Simulation summary

Q: What does DFT-r2SCAN give for LaCr4C4 (I4/m, tetragonal)?
A: The total magnetic moment per formula unit is 0.00 μB.

Task: estimate the DFT-PBEsol result for Ce2O2S (P-3m1, trigonal).
Answer: magnetic moment 1.98 μB/formula unit

Task: estimate the DFT-r2SCAN result for Zr2Ti5N8 (C2/m, monoclinic).
Answer: magnetic moment 0.00 μB/formula unit

Q: What does DFT (LDA) give for V3S4 (C2/m) (remark: not the ground state)?
A: The net moment per formula unit is 1.69 μB.

Q: What does DFT-r2SCAN give for Mg2MnSc2S6 (C2/m, monoclinic)?
A: The total magnetic moment per formula unit is 0.00 Bohr magnetons.

Task: estimate the r2SCAN+U result for MnSO4 (I41/amd, tetragonal).
Answer: magnetic moment per formula unit 0.00 μB

Q: What does r2SCAN+rVV10 give for NaBi5Nb4O18 (Cm, monoclinic)?
A: The magnetic moment is 0.00 μB/formula unit.

Q: What does rev-vdW-DF2 give for LuIrC (P42/mmc)?
A: The magnetic moment is 0.00 μB/formula unit.

Q: What does DFT-r2SCAN give for YCu4Al2 (I4/mmm)?
A: The net magnetic moment is 0.00 μB/formula unit.

Q: What does DFT-r2SCAN give for Ca3SeS2 (P-3m1, trigonal)?
A: The net magnetic moment is 0.00 μB/formula unit.

Task: estimate the optB86b-vdW result for MnZnSi (I4/mmm, tetragonal) (remark: doubtful).
Answer: net moment per formula unit 0.36 μB

Q: What does DFT-r2SCAN give for Ti3O5 (C2/m, monoclinic)?
A: The magnetic moment per formula unit is 0.00 μB.